Calculated properties

| crystal | symmetry | system | method | result |
|---|---|---|---|---|
| triclinic C7H5N3O6 | No. 2 | - | r²SCAN | r2SCAN gap without the coupling 2.93 eV |
| Ag5InF8 | C2/m | - | r²SCAN | energy above hull 42 meV/atom; cohesive energy 3.30 eV/atom; density 6.11 g/cm³ |
| monoclinic FeOHCl | No. 14 | - | r²SCAN+U+rVV10 shifted to the HSE06 gap | onset of direct absorption at 1 per μm 4.52 eV; calculated onset above band gap 0.53 eV; onset of direct absorption at 10 per μm 5.49 eV; direct absorption at 589 nm 0.00 per μm; efficiency of an ideal solar cell 0.5 μm thick by direct absorption 0.0 % |
| tetragonal V2Te | No. 129 | - | HSE06+D3(BJ) | density of states within about 0.2 eV of the Fermi level 0.565 states/eV per atom |
| orthorhombic KMnCl3 (potassium manganese trichloride) | No. 62 | - | r²SCAN+U and HSE06 | strongest infrared line 133 cm-1; strongest infrared line's intensity 126 km/mol; total infrared intensity 920 km/mol; highest polar longitudinal frequency 284 cm-1 |
| cubic AlRu2Ge (211) surface | No. 225 | - | r²SCAN | work function 4.5 eV |
| monoclinic C11H11NO2 | No. 11 | - | HSE06 | calculated band gap 3.9 eV |
| tetragonal Ca2GeB2O7 | No. 113 | at T = 600 K | r²SCAN | cubic forces at classical thermal displacements percent of harmonic 18; four phonon percent of heat carrying phonons scattering 9; tunnelling percent of conductivity 20 |